Computed values

With r2SCAN, we obtain for Nd3O7Sb (No. 63) a volume per atom of 14.6 Å³ per atom.
Calculations on Ag3AuF12 (No. 2) with r2SCAN yield a saturation magnetization of 0.002 T and a Fermi-level spin polarization of -29 %.
Calculations on BaC2O4 (No. 2) with r2SCAN shifted to the HSE06 gap yield a refractive index in the long-wavelength limit of 1.68, an optical permittivity ε_opt of 2.82, a refractive index at 589 nm of 1.70, a birefringence in the long-wavelength limit of 0.283, a birefringence (λ = 589 nm) of 0.301 and an Abbe number Vd of 51.
Calculations on IrNi5Sc6 (No. 65) with r2SCAN yield an occupation n_3d per Sc atom of 1.9, a centre of gravity of the occupied Sc 3d states with respect to the Fermi energy of -2.35 eV, an occupation n_3d per Ni atom of 8.9, a centre of gravity of the occupied Ni 3d states with respect to the Fermi energy of -2.06 eV, an occupation n_5d per Ir atom of 8.1 and a centre of gravity of the occupied Ir 5d states with respect to the Fermi energy of -3.18 eV.
With r2SCAN, we obtain for HfLaO5Sc (No. 55) a total magnetic moment per atom of 0.00 μB per atom.
Calculations on Au5Cs7O2 (No. 71) with r2SCAN yield a mean Cs on-site force constant of 27 N/m, a mean Au on-site force constant of 52 N/m and a mean O on-site force constant of 119 N/m.
With HSE06, we obtain for AsCuO6Zn2 (No. 15) a theoretical band gap of 2.35 eV.
Calculations on Fm-3m KF(100) on Amm2 BaTiO3(100) with r2SCAN+rVV10 with HSE06 band edges yield a barrier height for holes going from KF to BaTiO3 of -2.95 eV and a barrier height for electrons going from BaTiO3 to KF of 1.94 eV.
Calculations on Cs7Fe4S8 (No. 9) with r2SCAN+rVV10 yield an occupation n_5p per Cs atom of 6.0, a centre of gravity of the occupied Cs 5p states with respect to the top of the valence band of -8.98 eV, an occupation n_3d per Fe atom of 6.4, a centre of gravity of the occupied Fe 3d states with respect to the top of the valence band of -3.19 eV, an occupation n_3p per S atom of 5.1 and a centre of gravity of the occupied S 3p states with respect to the top of the valence band of -2.61 eV.
With HSE06, we obtain for Mg2P2Zn (No. 73) a theoretical band gap of 1.91 eV.
With r2SCAN, we obtain for MoSi4V (No. 12) an elastic shear modulus of 165 GPa, a modulus of elasticity in tension of 389 GPa, a Poisson's ratio of 0.18, a density of 5.53 g/cm³, a bulk modulus (K) of 201 GPa and a universal anisotropy factor AU of 0.95.
With PBEsol, we obtain for AgIn4LaS8 (No. 160) (remark: without LO-TO splitting) a highest Γ-point phonon frequency of 338 cm⁻¹.
Calculations on an Al_Si center in Ca2O20Si8Th (No. 97) with r2SCAN with HSE06 band edges yield a charge-state transition level (0/1-) referenced to the VBM of 1.59 eV and a charge-state transition level (0/1-) under the CBM of 5.20 eV.
With PBEsol, we obtain for CoNi2Ga (P4/mmm) (-3% biaxial strain in the (001) plane) a total magnetic moment per atom of 0.42 μB per atom.
Calculations on O6RuSbSc (No. 102) with r2SCAN yield an occupation n_3d per Sc atom of 1.1, a centre of gravity of the occupied Sc 3d states with respect to the top of the valence band of -4.07 eV, an occupation n_4d per Ru atom of 5.8, a centre of gravity of the occupied Ru 4d states with respect to the top of the valence band of -3.26 eV, an occupation n_5s per Sb atom of 0.7 and a centre of gravity of the occupied Sb 5s states with respect to the top of the valence band of -9.01 eV.
With r2SCAN+rVV10 shifted to the HSE06 gap, we obtain for C11H8N2 (No. 9) a real part of the refractive index for E ∥ b at 589 nm of 1.74, a refractive index at 4° from [001] at a wavelength of 589 nm of 2.04 and a principal refractive index at 589 nm (axis close to the bc-plane normal) of 2.30.